r²SCAN gives cubic CdLa<sub>3</sub> (Pm-3m, #221) a cell volume V of 130.2 Å³, a number of atoms in the cell of 4 and a volume per atom of 32.54 Å³.